| formula | space group | theory | remark | result |
|---|---|---|---|---|
| monoclinic Mg4SrO5 | C2/m, #12 | MACE-MPA-0 (machine-learned potential) | - | unit cell volume 231.7 Å³; number of formula units Z 2 |
| monoclinic Nb2CuO6 | P21/c, #14 | r2SCAN+U+rVV10 | - | unit cell volume (Z = 2) 204.8 Å³ |
| orthorhombic ZnRhSc | Pnma, #62 | r2SCAN | - | unit cell volume (Z = 4) 198.7 Å³ |
| InGaSeS | Pm | WC | - | unit cell volume 226.1 Å³; number of formula units Z 2 |
| orthorhombic Al4PAsSb2 | Pmm2, #25 | SevenNet-l3i5 (machine-learned potential) | - | unit cell volume 208.0 Å³; number of formula units Z 1; volume per atom 26.00 Å³ |
| rhombohedral Ba2AsPS6 | R3, #146 | MACE-MPA-0+D3(BJ) (machine-learned potential) | doubtful | unit cell volume (hexagonal axes, Z = 3) 794.7 Å³ |
| monoclinic BiLi2SbTe4 | P2/m, #10 | SevenNet-0 (machine-learned potential) | - | unit cell volume 234.6 Å³; number of formula units Z 1; volume per atom 29.32 Å³ |
| monoclinic Al2CaBa2As4 | C2/m, #12 | PBEsol | - | unit cell volume 470.3 Å³; number of atoms in the cell 18; volume per atom 26.13 Å³ |
| rhombohedral PtCoF6 | R-3, #148 | PBEsol | - | unit cell volume (hexagonal axes, Z = 3) 293.8 Å³ |
| A15 Nb3Sn | Pm-3n | PET-OMat-S (machine-learned potential) | - | unit cell volume (Z = 2) 151.4 Å³; volume per atom 18.93 Å³ |
| Ca3CdZnAs2Se2 | R3m | r2SCAN+rVV10 | - | unit cell volume (hexagonal axes) 645.3 Å³; number of atoms in the cell 27 |
| K2NaInF6 | I4/m | revPBE0 | - | unit cell volume (20 atoms) 333.1 Å³ |